Simulation summary

crystal & symmetry & theory & result \\
\hline
orthorhombic MgCoIn$_{2}$ & Cmcm & DFT (r2SCAN) & elastic constant (C11) 69.0 GPa; elastic constant (C12) 58.9 GPa; elastic constant (C13) 52.6 GPa; elastic constant (C22) 118 GPa; elastic constant (C23) 49.0 GPa; elastic constant (C33) 111 GPa \\
monoclinic C$_{9}$H$_{9}$ClO$_{3}$ & P2$_{1}$ & r2SCAN+rVV10 & elastic constant (C46) -2.9 GPa \\
ScNi & Pm-3m & DFT (r2SCAN) & elastic constant (C11) 179 GPa; elastic constant (C12) 85.9 GPa; elastic constant (C44) 50.3 GPa \\
CaNiP2O7 & P-1 & r2SCAN+U & elastic constant (C45) -8.7 GPa; elastic constant (C46) 5.2 GPa; elastic constant (C56) 11.4 GPa \\
monoclinic LaScW$_{2}$C$_{3}$ & Cm & DFT (r2SCAN) & elastic constant (C44) 82.8 GPa; elastic constant (C55) 104 GPa; elastic constant (C66) 96.1 GPa; elastic constant (C15) 12.2 GPa; elastic constant (C25) 16.2 GPa; elastic constant (C35) 58.6 GPa \\
NaSmS2 & R-3m & DFT (r2SCAN) & elastic constant (C11) 109 GPa; elastic constant (C12) 28.9 GPa; elastic constant (C13) 23.6 GPa; elastic constant (C33) 64.8 GPa; elastic constant (C44) 25.4 GPa; elastic constant (C14) 3.3 GPa \\
orthorhombic BaSb$_{2}$S$_{4}$ & Cmcm & r2SCAN+rVV10 & elastic constant (C44) 19.9 GPa; elastic constant (C55) 27.3 GPa; elastic constant (C66) 48.7 GPa \\
monoclinic Ca$_{3}$Ag$_{2}$Zn$_{4}$ & C2/m & DFT (r2SCAN) & elastic constant (C46) 3.3 GPa \\